orthorhombic NiGdGe3 [#65] was studied in r²SCAN, where its magnetic moment equals 0.00 μB per formula unit. Within PBEsol, orthorhombic ZnCu3F8 [#65] (remark: another spin order may be lower) is found to have a magnetic moment per formula unit of 3.0 μB.